Computed values

At the r²SCAN level, y-Y2Si2O7 shows a max. polar LO freq. of 1106 cm^-1.
According to r²SCAN+rVV10 with HSE06 band edges, a W monovacancy in I-WCu2S4 in I-42m (Δμ at the growth limit of lowest defect ΔHf) (remark: further charges may be stable) has an energy of defect formation with the Fermi level at the gap centre of 2.12 eV.
According to r²SCAN, Cu3YSe3 in R-3 has a principal component of the electric field gradient at the selenium site of -1.41 ×10²¹ V/m² and an asymmetry parameter of the electric field gradient at Se of 0.78.
At the r²SCAN level, KNaHfF6 in P-31c shows a distance to the convex hull of 32 meV per atom, an atomization energy per atom of 5.16 eV/atom, a mass per unit volume of 3.75 g cm⁻³ and a formation energy per atom including spin-orbit coupling of -3.654 eV/atom.
At the DD-RSH-CAM level, LuRb3H6 in P21/c shows a calculated DD-RSH-CAM band gap of 6.02 eV.
According to r²SCAN+U, SrTiF5 in P21/c has a max. atomic-sphere spin moment ms of 0.70 μB and an altermagnetic stabilisation energy, min E_other − min EAM of 0.0 meV per magnetic atom.
According to a dielectric-dependent hybrid with spin–orbit coupling, β-Al0.25In0.25Ga1.5O3/β-Al0.5In0.25Ga1.25O3 on β-Al0.25In0.25Ga1.5O3(001) has a conduction-band offset (second layer minus the first layer) of 0.174 eV, a calculated band gap of the first layer of 4.93 eV and a calculated band gap of the second layer of 5.04 eV.
According to r²SCAN with HSE06 band edges, a Mn atom occupying a Sc lattice site in WSc2O6 in P42/mnm (remark: further charges may be stable) has a (0/-) acceptor level above the valence band of 2.31 eV and a (0/-) acceptor level below the conduction band of 1.62 eV.